DFT results

Ti3Al7 (C2/m), (001) surface | PET-MAD, on structures that it relaxed and DFT didn't (remark: on (001), next to Al and Ti) | energy barrier for dissociating gaseous N<sub>2</sub> on the surface from a machine learning force field (MLFF), with structures optimised by the same model: 0.68 eV | N<sub>2</sub> dissociation barrier from the adsorbed state, with energies and relaxed structures from a machine-learned interatomic potential: 1.33 eV | MLIP transition-state energy for N<sub>2</sub> dissociation on MLIP-relaxed structures: 0.68 eV | E<sub>ads</sub>(dissociated N<sub>2</sub>, adjacent fragments, MLIP//MLIP): -1.80 eV